Computed values

crystal & space group & theory & result \\
\hline
VF2 & Pbca & r2SCAN+U+rVV10 & volume of the conventional unit cell 303.6 Å³; number of atoms in the cell 24 \\
Ca3CdSn2 & P-3m1 & r²SCAN & conventional cell volume 167.5 Å³; number of formula units Z 1 \\
BaSrPt2O6 & P3m1 & SevenNet-l3i5 (machine-learned potential) & cell volume (10 atoms) 158.1 Å³ \\
PbBi & Pm-3m & SevenNet-0 (machine-learned potential) & volume of the conventional unit cell (Z = 1) 64.10 Å³; volume per atom 32.05 Å³ \\
Y2GeO5 & C2/c & PBEsol & unit cell volume (64 atoms) 891.1 Å³ \\
Y3As2Bi & P-3m1 & HSE06 & conventional cell volume (6 atoms) 159.7 Å³ \\
RbAm(NH2)3 & C2/c & r²SCAN & cell volume V (Z = 4) 570.7 Å³ \\
CdCl2 & R-3m & rev-vdW-DF2 & unit cell volume (hexagonal axes) 224.1 Å³; number of atoms in the cell 9; volume per atom 24.89 Å³ \\
δ1-MoN & - & PBEsol & unit cell volume 19.83 Å³; number of atoms in the cell 2 \\
Ge3I4Br2 & Fdd2 & r2SCAN+rVV10 & unit cell volume 2501 Å³; number of formula units Z 8; volume per atom 34.73 Å³ \\
Ga5SbAs6 & Pmm2 & PET-OMAD-S (machine-learned potential) & unit cell volume (Z = 1) 291.5 Å³ \\
AgPtCu10 & I4/mmm & HSE06 & conventional cell volume (24 atoms) 306.3 Å³ \\
BaCo2Ge2 & I4/mmm & PBEsol+U & cell volume V 188.6 Å³; number of formula units Z 2 \\
NbTa & Cmmm & PBEsol & unit cell volume 70.40 Å³; number of formula units Z 2; volume per atom 17.60 Å³ \\
Zr2VS4Se2 & P3m1 & r2SCAN+D3(BJ) & unit cell volume 202.4 Å³; number of formula units Z 1 \\
LuIBr & P21/m & HSE06+D3(BJ) & unit cell volume 175.4 Å³; number of formula units Z 2 \\